DFT results

- AgBeLiS2 (I-4m2, tetragonal): SevenNet-0 (machine-learned potential) unit-cell volume 156.1 Å³, number of formula units Z 2, volume per atom 15.61 Å³
- InBN2 (P3m1): PET-MAD-S 1.6 (machine-learned potential) unit-cell volume 42.19 Å³, number of formula units Z 1
- IrAl (P3m1): PBEsol unit-cell volume 85.43 Å³, number of atoms in the cell 6
- CuRbS3Zr (Cmmm, orthorhombic): r2SCAN+rVV10 unit-cell volume 539.0 Å³, number of atoms in the cell 24
- N4PSc4Ti (Cm, monoclinic): PBEsol unit-cell volume (Z = 2) 242.5 Å³, volume per atom 12.12 Å³
- Eu3Pd4Si4 (Immm, orthorhombic): r2SCAN unit-cell volume 438.2 Å³, number of formula units Z 2
- CrNi3Se2S2 (Cmm2): r2SCAN unit-cell volume (16 atoms) 292.3 Å³, volume per atom 18.27 Å³
- Co2NiSi6 (Immm): r2SCAN unit-cell volume 226.6 Å³, number of atoms in the cell 18
- Ag3CuIn4Te8 (Cm, monoclinic): r2SCAN unit-cell volume (32 atoms) 1065 Å³
- MgRbSb (P4/nmm, tetragonal): r2SCAN+rVV10 unit-cell volume 200.6 Å³, number of atoms in the cell 6
- Ti4RuAl5 (P4/mmm): PET-OMat-S (machine-learned potential) unit-cell volume (10 atoms) 158.6 Å³
- ferroelectric LiO3Ta (R3c, rhombohedral): SevenNet-0 (machine-learned potential) unit-cell volume (hexagonal axes, Z = 6) 326.5 Å³, volume per atom 10.88 Å³